Formula, Space group, System, Theory, Result
Al2TeO6, P-31m, +3% biaxial strain in the (11-20) plane, PET-OMAD-S (machine-learned potential), volume 10.0 Å^3/atom
CaMg, Pm-3m, -, r2SCAN meta-GGA, net magnetization 0.00 Bohr magnetons per atom
BiCd₄Ag₄, "I4/mmm, tetragonal", -, HSE06 hybrid DFT, density of states within about 0.2 eV of the Fermi energy 0.254 states/eV per atom
TiPb2O6, P-31m, -, SevenNet-0 (machine-learned potential), lowest zone-centre optic mode frequency (negative when imaginary) 19.81 1/cm
PbRb₂GeI₆, "Fm3̄m, cubic", -, r2SCAN+rVV10, volume 44.3 Å^3/atom
Y₃NS₃, "Pnma, orthorhombic", at 600 K, r2SCAN meta-GGA, a-axis lattice thermal conductivity of a single 100 nm grain 1.0 W m⁻¹ K⁻¹; lattice thermal conductivity κL of an individual 100 nm crystallite along the b axis 2.5 W m⁻¹ K⁻¹; intragrain lattice thermal conductivity along c for a grain size of 100 nm 0.90 W m⁻¹ K⁻¹
RhAsSe, P213, at 10 GPa, DFT (PBEsol), "lowest zone-centre optic mode frequency (negative when imaginary) 127.5 1/cm; average high-frequency dielectric constant 19.79; n_avg (long-wavelength limit, mean over directions) 4.449; birefringence Δn (ne − no) 0.000"
titanium (0001) deposited on sinoite-type disilicon dinitride oxide (010), -, -, r2SCAN+rVV10 with HSE06 band edges, barrier height ΦBn 3.05 eV